DFT results

| Crystal | Symmetry | System | Functional | Result |
|---|---|---|---|---|
| Ca₄Co₄SiGeN₂ | C2/m | - | PBEsol+DMFT | electronic heat capacity coefficient γ 23.34 mJ/(mol K²) |
| Co₂Au₃In₂Bi | Pmm2 | 4 GPa | PBEsol+DMFT | electronic heat capacity coefficient γ 54.024 mJ/(mol K²) |
| Sc₄Rh₃Pt | R3̄m | - | r2SCAN meta-GGA | energy above hull 16 meV/atom; cohesive energy 5.88 eV/atom; states at Fermi level 0.54 per eV per atom; unenhanced Sommerfeld coefficient 10.24 mJ/(mol K²); density 8.43 g/cm³; formation energy with spin-orbit coupling -1.113 eV/atom |
| silicon(IV) selenide (SiSe2) | I4̄2d | - | r²SCAN+rVV10 | isochoric heat capacity (50 K) 23.1 J/(mol K); isochoric heat capacity (100 K) 40.8 J/(mol K); isochoric heat capacity (200 K) 58.8 J/(mol K); isochoric heat capacity (298 K) 66.3 J/(mol K); isochoric heat capacity (600 K) 72.3 J/(mol K); isochoric heat capacity (1000 K) 73.8 J/(mol K) |
| La₅PSe₄ | I4/mmm | - | r²SCAN+rVV10 | energy above hull 15 meV/atom; cohesive energy 5.76 eV/atom; states at Fermi level 0.53 per eV per atom; unenhanced Sommerfeld coefficient 12.5 mJ/(mol K²); density 6.18 g/cm³ |
| TaNb2Se5 | P21/m | - | PET-OMat, harmonic, at constant volume, on a structure that the potential relaxed and DFT didn't | harmonic heat capacity at 298 K by a learned potential 187.2 J/(mol K) |
| YMo5 | P4/mmm | - | PBEsol+DMFT | electronic heat capacity coefficient γ 12.330 mJ/(mol K²) |
| AlGe₂Bi | I4̄2d | - | r²SCAN+rVV10, harmonic, at constant volume | harmonic heat capacity at 298 K by r2SCAN 92.4 J/(mol K) |
| YRh2Al2 | Fmmm | - | PBEsol+DMFT | electronic heat capacity coefficient γ 6.000 mJ/(mol K²) |
| Ca₂RuPt₃ | R3̄m | - | PBEsol+DMFT | electronic heat capacity coefficient γ 15.666 mJ/(mol K²) |
| SbRh₃ | Pm3̄m | - | PBEsol+DMFT | electronic heat capacity coefficient γ 4.484 mJ/(mol K²) |
| Ni₂CrS₄ | I4̄2m | - | PBEsol+DMFT | electronic heat capacity coefficient γ 17.584 mJ/(mol K²) |
| YCuAsO | P4/nmm | - | r2SCAN meta-GGA | energy above hull 23 meV/atom; cohesive energy 5.33 eV/atom; states at Fermi level 0.45 per eV per atom; unenhanced Sommerfeld coefficient 4.20 mJ/(mol K²); density 6.21 g/cm³ |
| Y₂AuIn₈ | P4/mmm | - | r2SCAN meta-GGA | energy above hull 43 meV/atom; cohesive energy 3.23 eV/atom; states at Fermi level 0.38 per eV per atom; unenhanced Sommerfeld coefficient 9.8 mJ/(mol K²); density 7.96 g/cm³; formation energy with spin-orbit coupling -0.433 eV/atom |
| CaSc₄Te₆ | Cmcm | - | r²SCAN+rVV10 | energy above hull 63 meV/atom; cohesive energy 4.57 eV/atom; states at Fermi level 0.46 per eV per atom; unenhanced Sommerfeld coefficient 11.9 mJ/(mol K²); density 5.35 g/cm³; formation energy with spin-orbit coupling -1.463 eV/atom |
| LaPt₃Ge | I4mm | - | r2SCAN meta-GGA | energy above hull 16 meV/atom; cohesive energy 5.97 eV/atom; states at Fermi level 0.52 per eV per atom; unenhanced Sommerfeld coefficient 6.15 mJ/(mol K²); density 13.76 g/cm³; formation energy with spin-orbit coupling -0.970 eV/atom |